Computed values

crystal & space group & method & result \\
\hline
orthorhombic BaSiO$_{3}$ & - & PBEsol & cell volume 315.9 Å³; number of formula units Z 4; volume per atom 15.79 Å³ \\
trigonal FeAlGaF$_{9}$ & P3m1 & PBE & cell volume V 163.5 Å³; number of atoms in the cell 12 \\
tetragonal ordered In$_{0.5}$Al$_{0.5}$S & I4/mcm & r2SCAN & unit cell volume 365.1 Å³; number of atoms in the cell 16 \\
tetragonal ordered Cd$_{0.5}$Zn$_{0.5}$Se & P$\bar{4}$m2 & AM05 & volume of the unit cell 104.3 Å³; number of atoms in the cell 4 \\
monoclinic Ag$_{2}$Au$_{2}$In & C2/c & r2SCAN & volume of the unit cell 363.4 Å³; number of atoms in the cell 20 \\
cubic Tl$_{2}$LiYI$_{6}$ & Fm$\bar{3}$m & LDA & volume of the conventional unit cell (Z = 4) 1457 Å³; volume per atom 36.42 Å³ \\
GaAl2P3 & I-4m2 & PET-OMat-S (machine-learned potential) & unit cell volume 250.6 Å³; number of atoms in the cell 12 \\
Ag6GeO4(SeO4) & I41/amd & r2SCAN & unit-cell volume (64 atoms) 919.0 Å³ \\
tetragonal Ca$_{2}$ScNbO$_{6}$ & P4/mmm & PBEsol & volume of the unit cell (10 atoms) 127.1 Å³ \\
hexagonal TiPtIn & P6$_{3}$/mmc & r2SCAN & cell volume (Z = 2) 104.3 Å³; volume per atom 17.38 Å³ \\
tetragonal Ti$_{2}$RhAu & P4/mmm & r2SCAN & unit-cell volume 63.36 Å³; number of atoms in the cell 4 \\
MgAlSb & R-3 & r2SCAN+rVV10 & unit-cell volume (hexagonal axes) 2905 Å³; number of formula units Z 36 \\
tetragonal Hf$_{3}$Ta$_{5}$V$_{4}$ & I4mm & PET-OMat-S (machine-learned potential) & volume of the conventional unit cell (24 atoms) 426.4 Å³ \\
tetragonal KMg$_{2}$GaO$_{4}$ & I$\bar{4}$2m & PBEsol & cell volume (Z = 2) 208.8 Å³ \\
tetragonal CaIrSn & P4/nmm & r2SCAN & unit cell volume (Z = 2) 138.7 Å³; volume per atom 23.12 Å³ \\
FeB-type MnB & - & r2SCAN & unit cell volume 66.56 Å³; number of atoms in the cell 8 \\
hexagonal Cu$_{3}$C & P6$_{3}$22 & PBEsol & unit cell volume 85.55 Å³; number of formula units Z 2 \\
SnO2 & C2/m & SevenNet-l3i5 (machine-learned potential) & unit-cell volume (Z = 6) 239.5 Å³ \\
monoclinic In$_{2}$Ga$_{2}$P$_{2}$SbAs & P2 & BLYP & volume of the unit cell 228.1 Å³; number of formula units Z 1 \\
Pb4CdTe5 & R-3m & GFN1-xTB (tight binding) & unit cell volume (hexagonal axes) 898.2 Å³; number of formula units Z 3; volume per atom 29.94 Å³ \\
orthorhombic Pt$_{3}$ZnSb$_{2}$ & Cmcm & HSE06 & volume of the conventional unit cell 462.6 Å³; number of formula units Z 4 \\
ludwigite-type Ni$_{2}$AlO$_{2}$(BO$_{3}$) & - & r2SCAN+U & unit cell volume (36 atoms) 320.8 Å³ \\
Ga2NP & P-6m2 & PBE+D3(BJ) & volume of the unit cell (Z = 1) 66.59 Å³ \\
tetragonal HfTaC$_{2}$ & P4/mmm & revPBE & unit cell volume (4 atoms) 47.82 Å³ \\